Computed values

When BiGaO3 (Pcca) (-2.4% uniaxial deformation along [001]) is calculated with r2SCAN+D4, the volume is 13.6 Å³ per atom.